First-principles data

crystal  space group  system  method  remark  result
antimony trisulfide  C2/m, monoclinic  tin-on-antimony substitution, crystallographic site 4i, (x, y, z) = (0.13, 0, 0.49)  r2SCAN+rVV10 with HSE06 band edges  -  ZPL energy for electron capture by the 0 charge state 1.07 eV; E_rel (e⁻ capture at q = 0) 0.52 eV; average phonon energy for electron capture in charge state 0 24 meV; Huang–Rhys factor S (lower bound, electron capture, q = 0) 21.5; classical CC-diagram barrier to nonradiative electron trapping by a defect of charge 0 0.14 eV; PL peak position for radiative electron capture by the 0 charge state 0.55 eV
wolframite-type magnesium molybdate  -  gadolinium-on-magnesium substitution  r2SCAN with HSE06 band edges  further charges may be stable  E_ZPL (hole capture, initial charge 0) 3.17 eV; lattice reorganization energy λ (h⁺ capture, initial q = 0) 0.75 eV; average vibrational quantum for hole capture by a center of charge 0 80 meV; Huang–Rhys factor S (lower bound, hole capture, q = 0) 9.4; classical activation energy for non-radiative capture of a hole by the defect with charge 0 1.97 eV; free-to-bound emission peak (radiative hole capture, initial q = 0) 2.43 eV
In3 Ir1  Pnma, orthorhombic  -  DFT-r2SCAN  -  mean Bader basin volume V_Bader of Ir 23.5 Å³; mean Bader basin volume V_Bader of In 20.0 Å³
Nb1 O6 Ti2  P-31m, trigonal  -  r2SCAN+U  -  Vzz(Ti) 2.37 ×10²¹ V/m²; EFG asymmetry parameter η at the Ti site 0.63; unsigned quadrupole coupling constant (QCC) of Ti 14.2 MHz; highest nuclear quadrupole resonance frequency of titanium 2.91 MHz; Vzz(Nb) -1.80 ×10²¹ V/m²; EFG asymmetry parameter η at the Nb site 0.07
Ba1 Cu1 Ge1  P6_3/mmc, hexagonal  -  DFT-r2SCAN  -  room-temperature resistivity 31 μΩ-cm
Al1 Co1 Ir1 Nb1  F-43m, cubic  -  TPSS  -  calculated band gap 0.0 eV
In3 Se2  Fdd2, orthorhombic  -  r2SCAN+rVV10  -  σ_abs/V for a small spherical nanoparticle in water at λ = 400–700 nm 12 μm²/μm³; σ_abs/V for a small spherical nanoparticle in water at λ = 700–1350 nm 3.7 μm²/μm³
Fe2P-type barium chloride  -  300 K  r2SCAN+rVV10  -  median mean free path of heat carriers 9.9 nm; median group velocity vg of the heat carriers 2.0 km s⁻¹; median τ of heat-carrying phonons 4.8 ps
Mn2GeO6  P-31m  (0001) surface  DFT-r2SCAN  may be polar  surface energy per unit area 2.0 J/m²
CaSnS2  P4/mmm  -  DFT-r2SCAN  without LO-TO splitting  maximum zone-center phonon frequency (no LO-TO splitting) 226 cm-1
Pt1 S4 Se2 Te2 Zr3  P1, triclinic  -  BEEF-vdW  -  calculated band gap 0.5 eV
Ge1 Ti3  Pmmn, orthorhombic  -  DFT-r2SCAN  -  density of states at the Fermi energy 0.62 per eV per atom
Ga3 Mg2 Rh2  C2/m, monoclinic  -  DFT-r2SCAN  -  elastic stiffness constant C46 6.2 GPa
ScZr  Pnma  -  DFT-r2SCAN  -  σ_abs/V for a small spherical nanoparticle in water at λ = 400–700 nm 14 μm²/μm³; σ_abs/V for a small spherical nanoparticle in water at λ = 700–1350 nm 4.8 μm²/μm³
Au2 Cd1 Si1 Te4  I-42m, tetragonal  -  OFR2  -  E_f -0.1 eV atom⁻¹
B4 Eu1 O12 Sc3  C2/c, monoclinic  -  DFT-r2SCAN  -  formation energy relative to the convex hull 11 meV per atom; cohesive energy (E_coh) 6.86 eV atom⁻¹; density 3.98 g/cm³
As1 Br6 Cu2 Tl1  R-3, rhombohedral  -  r2SCAN+rVV10  -  electron effective mass 0.54 m_0
Bi1 Nb3  Pm-3n, cubic  -  PBEsol + spin-orbit coupling  -  Drude plasma frequency 2.2 eV; rms Fermi velocity √⟨v_F²⟩ 0.32 ×10⁶ m/s; density of states at the Fermi level for both spins 0.34 per eV per atom; EPC constant λ 0.40; λtr 0.39; energy below which phonons contribute 50% of the transport coupling constant λtr 20 meV
alpha-Al2O3  R-3c  Ge on Al's site, in the growth that favours it most  r2SCAN with HSE06 band edges  -  formation energy at the VBM for charge state +1 -2.99 eV; formation energy at the VBM for charge state 0 2.89 eV; formation energy at the VBM for charge state -1 8.30 eV; formation energy at the VBM for charge state -2 16.24 eV; formation energy at the VBM for charge state -3 24.25 eV
Ba2 Cr1 Hg6 O24 Ru4 Sc3  R-3, rhombohedral  -  r2SCAN+rVV10  -  E_f -1.8 eV atom⁻¹
Bi2Ge2O7  C2/m  (110) surface, ending in O over O and Bi, from the bulk band edges  DFT-HSE06  -  CBM depth below vacuum 3.8 eV
N2 O1 Sr1 W1  P1, triclinic  carbon-on-nitrogen substitution, on the 1a site, fractional coordinates 1.0, 0.03, 0.5  DFT-HSE06  -  (0/−) charge transition level above the VBM 0.69 eV; (0/−) charge transition level below the CBM 0.72 eV
Nb3 S4  P6_3/m, hexagonal  600 K  DFT-r2SCAN  metallic, and in good metals electrons carry most of the heat; by r2SCAN, their part is 1.9 W/(m K) at 300 K; the lattice part leaves out scattering by electrons, so may be too high  a-axis lattice thermal conductivity 2.6 W m-1 K-1; LTC along the b-axis 2.6 W m-1 K-1; κph ∥ c 6.6 W m-1 K-1
Al1 P1 Si1  P3m1, trigonal  600 K  DFT-r2SCAN  -  ω at 50% κph accumulation (100 nm grains) 147 cm-1; ω at 90% κph accumulation (100 nm grains) 265 cm-1
ABW-type LiZnPO4·H2O  -  -  DFT-r2SCAN  -  √⟨u²⟩ per Cartesian component for Li at 0 K 0.083 Å; √⟨u²⟩ per Cartesian component for Zn at 0 K 0.046 Å; √⟨u²⟩ per Cartesian component for H at 0 K 0.168 Å; √⟨u²⟩ per Cartesian component for P at 0 K 0.043 Å; √⟨u²⟩ per Cartesian component for O at 0 K 0.067 Å
Al3 Ni2 Sr1  P6/mmm, hexagonal  -  DFT-r2SCAN  -  lowest optical phonon frequency at Γ (imaginary shown as negative) 101.0 cm-1
Au2 Sc1 Zn1(110) slab  Fm-3m, cubic  6.9 Å thin film  HISS  -  electronic density of states near the Fermi level (within about 0.2 eV) 0.351 states/eV per atom
Al4 Co5 Sn1  P4/mmm, tetragonal  -  DFT-r2SCAN  -  stiffness matrix element C33 294.1 GPa; stiffness matrix element C44 97.77 GPa; Voigt-Reuss-Hill Poisson ratio ν_VRH 0.268; longitudinal wave velocity of the polycrystalline aggregate 6.741 km s⁻¹; S-wave velocity of the polycrystalline material 3.796 km s⁻¹; Debye temperature (elastic) 549.5 K
VWIr6  P-6m2  -  DFT-r2SCAN  -  density 20.40 g/cm³; signed distance to the hull of all other phases (positive above) -8 meV per atom; cohesive energy (E_coh) 7.37 eV atom⁻¹; Fermi-level density of states 0.48 per eV per atom
C16H4AgCl4N8  I4_1/a, tetragonal  -  r2SCAN+rVV10  -  first-neighbor distance r(C–H) 1.08 Å; first-neighbor distance r(C–N) 1.17 Å; nearest-neighbour C–C distance 1.36 Å; first-neighbor distance r(C–Cl) 1.71 Å; first-neighbor distance r(Ag–N) 2.24 Å
ZrSi2(010)/Si(001) interface with In substituted for Si  -  areal density 1.69 × 10¹⁴ cm⁻²  DFT-HSE06  the contact is strongly strained; an idealized interface; the same calculation in r2SCAN failed its lab check  ΔE_seg (bulk Si → interface) -1.09 eV; bulk-to-interface segregation energy ΔE_seg (ZrSi2 bulk reference) 0.33 eV; partitioning energy (bulk ZrSi2 minus bulk Si) -1.42 eV
Ag1 Cr1 H6 Rb2  P-3m1, trigonal  -  DFT-r2SCAN  -  formation energy relative to the convex hull 47 meV per atom; cohesive energy (E_coh) 2.34 eV atom⁻¹; density 3.39 g/cm³